DFT results

formula, space group, theory, remark, result
Pt3Fe2Mn, #123, PBEsol, not the ground state, unit cell volume (Z = 1) 83.75 Å³
zinc-blende InP, F-43m, PET-OMat-S (machine-learned potential), -, unit cell volume (Z = 4) 211.6 Å³; volume per atom 26.45 Å³
CsAu2F7, Cc, LDA, -, volume of the unit cell 672.0 Å³; number of atoms in the cell 40
C15 Rh2Lu, #227, LDA, -, cell volume 391.2 Å³; number of atoms in the cell 24
NdNiSi2, Cmcm, r2SCAN, -, volume of the unit cell (16 atoms) 274.7 Å³
InCuSeS, #9, r2SCAN, -, cell volume V 365.1 Å³; number of formula units Z 4
Nb9Ba4HO16, #65, r2SCAN, -, unit cell volume 1619 Å³; number of formula units Z 4
Mo2Nb2CN3, #156, r2SCAN, -, volume of the conventional unit cell (8 atoms) 84.00 Å³; volume per atom 10.50 Å³
CoPSe, #61, r2SCAN, -, unit-cell volume 353.3 Å³; number of formula units Z 8
4H hexagonal Ag, -, EAM (force field), -, volume of the unit cell 68.41 Å³; number of atoms in the cell 4; volume per atom 17.10 Å³
Ti2SrSnO6, #225, LDA, -, volume of the unit cell 462.3 Å³; number of formula units Z 4; volume per atom 11.56 Å³
AgPdAu6, I4/mmm, r2SCAN, -, unit-cell volume (16 atoms) 274.1 Å³; volume per atom 17.13 Å³
KTiO2, R-3m, r2SCAN, -, cell volume (hexagonal axes) 150.8 Å³; number of atoms in the cell 12; volume per atom 12.57 Å³
Al4TaHf, #216, SCAN, -, conventional cell volume 386.3 Å³; number of formula units Z 4; volume per atom 16.10 Å³
half-Heusler CoNbSb, -, r2SCAN, -, cell volume V 210.4 Å³; number of atoms in the cell 12; volume per atom 17.53 Å³
GdVO4, I41/amd, BLYP, -, unit cell volume 347.3 Å³; number of atoms in the cell 24